Computed values

amorphous HfSiO4 with a ScSn metal gate by r2SCAN (remark: a learned potential made the glass) → work function of the parted electrode 3.115 eV, unrelaxed work of separation 1.870 J/m²
amorphous ZrO2 with a Pb3Bi metal gate by r2SCAN (remark: a learned potential made the glass) → work function of the parted electrode 3.848 eV, unrelaxed work of separation 0.247 J/m²
crystalline HfTaN2 on amorphous Al2O3 with 2 O/nm² between them by r2SCAN (remark: a learned potential made the glass) → work function of the parted electrode 5.477 eV, unrelaxed work of separation 1.936 J/m²
amorphous HfO2 with a crystalline W metal gate by r2SCAN (remark: a learned potential made the glass) → work function of the parted electrode 4.810 eV, unrelaxed work of separation 2.805 J/m²
amorphous HfO2 with a crystalline Nb3TiC4 metal gate, with 7 interfacial O atoms per nm² by r2SCAN (remark: a learned potential made the glass) → work function of the parted electrode 5.440 eV
amorphous HfO2 with a largely disordered CdHf metal gate, with 2 interfacial O atoms per nm² by r2SCAN (remark: a learned potential made the glass) → work function of the parted electrode 4.083 eV, unrelaxed work of separation 3.464 J/m²
V3In on amorphous ZrO2 by r2SCAN (remark: a learned potential made the glass) → work function of the parted electrode 4.091 eV, unrelaxed work of separation 1.324 J/m²
amorphous Al2O3 with a crystalline W3NbC4 metal gate by r2SCAN (remark: a learned potential made the glass) → work function of the parted electrode 4.008 eV, unrelaxed work of separation 1.235 J/m²
amorphous Al2O3 with a crystalline V3Pt metal gate, with 2 interfacial O atoms per nm² by r2SCAN (remark: a learned potential made the glass) → work function of the parted electrode 4.667 eV, unrelaxed work of separation 2.906 J/m²
amorphous HfO2 with a Zr3Pt metal gate by r2SCAN (remark: a learned potential made the glass) → work function of the parted electrode 3.365 eV, unrelaxed work of separation 3.558 J/m²
amorphous HfSiO4 with a Be3Ni metal gate by r2SCAN (remark: a learned potential made the glass) → work function of the parted electrode 4.098 eV, unrelaxed work of separation 2.043 J/m²
amorphous HfO2 with a largely disordered BeW metal gate by r2SCAN (remark: a learned potential made the glass) → work function of the parted electrode 4.138 eV, unrelaxed work of separation 2.884 J/m²
amorphous HfO2 with a NiSi metal gate by r2SCAN (remark: a learned potential made the glass) → work function of the parted electrode 4.658 eV, unrelaxed work of separation 1.342 J/m²
amorphous ZrO2 with a crystalline Mo3NbC4 metal gate by r2SCAN (remark: a learned potential made the glass) → work function of the parted electrode 3.987 eV, unrelaxed work of separation 1.450 J/m²
crystalline AlTc on amorphous ZrO2 by r2SCAN (remark: a learned potential made the glass) → work function of the parted electrode 4.515 eV, unrelaxed work of separation 2.251 J/m²